- Ca$_8$Ge$_{11}$MoO$_{32}$ in C2: r²SCAN unit-cell volume 1225 Å³, number of atoms in the cell 104
- Ti$_3$Ni$_2$Pd$_2$P$_4$ in Pm: r²SCAN unit-cell volume (Z = 1) 156.5 Å³
- Ga$_4$SbAs$_3$ in P3m1: GGA-PBEsol unit-cell volume (8 atoms) 195.0 Å³
- CuAg$_3$Zn$_2$ in C2/m: r²SCAN unit-cell volume 182.6 Å³, number of atoms in the cell 12
- In$_2$AsSb in R3m: GGA-PBE unit-cell volume (hexagonal axes) 800.3 Å³, number of formula units Z 6, volume per atom 33.34 Å³
- disodium sulfide in Pnma: GGA-PBEsol unit-cell volume (12 atoms) 252.1 Å³, volume per atom 21.01 Å³
- Fe2SbTe in P-6m2: GGA-PBEsol unit-cell volume 67.38 Å³, number of formula units Z 1, volume per atom 16.85 Å³
- HgNO$_3$I in Pnma: rVV10 unit-cell volume 488.4 Å³, number of atoms in the cell 24
- mercury oxide in I4/mmm: PBEsol+D3(BJ) unit-cell volume 55.53 Å³, number of atoms in the cell 4
- half-Heusler ZrPdPb in F$\bar{4}$3m: MACE-MPA-0 (machine-learned potential) unit-cell volume (12 atoms) 272.4 Å³, volume per atom 22.70 Å³
- Ga$_4$NSb$_3$ in P$\bar{4}$m2: MACE-MPA-0 (machine-learned potential) (remark: doubtful: it relaxed to a cell whose proportions differ from the given one's by over 8%) unit-cell volume 192.9 Å³, number of formula units Z 1
- Mg$_2$STe in P4/mmm: GGA-PBEsol unit-cell volume 87.37 Å³, number of formula units Z 1
- KGeVCl6 in P312: HSE unit-cell volume (Z = 1) 262.2 Å³
- Cd$_4$Te$_3$S in R3m: r²SCAN unit-cell volume (hexagonal axes) 781.4 Å³, number of formula units Z 3
- Al$_2$SSe$_2$ in I4$_1$md: PET-OMat-S (machine-learned potential) unit-cell volume 562.7 Å³, number of formula units Z 4
- ZrTiGe$_2$N$_5$ in R3m: r²SCAN unit-cell volume (hexagonal axes) 313.7 Å³, number of atoms in the cell 27